DFT results

| Compound | Symmetry | Theory | Remark | Magnetic moment [μB per formula unit] |
|---|---|---|---|---|
| hexagonal FeTi$_{2}$N | P6$_{3}$/mmc | TM | - | 0.90 |
| rhombohedral Cu$_{3}$AgCo | R3m | TASK | another spin order may be lower | 1.87 |
| triclinic Cr$_{2}$Pb$_{3}$Ge$_{4}$O$_{14}$ | P1 | r²SCAN | another spin order may be lower | 6.00 |
| tetragonal Fe$_{4}$Th$_{3}$CeSi$_{4}$ | P4mm | r²SCAN | the magnetic order is undecided | 0.82 |
| orthorhombic TlGaO$_{2}$(OH)F·H$_{2}$O | Cmc2$_{1}$ | HSE06+D3 | - | 0.00 |
| LaSi2 | P6/mmm | r²SCAN | - | 0.00 |
| monoclinic strontium bromide | P2$_{1}$/m | r²SCAN | - | 0.00 |
| Ca3EuN2H2 | C2/m | r²SCAN | the magnetic order is undecided | 7.00 |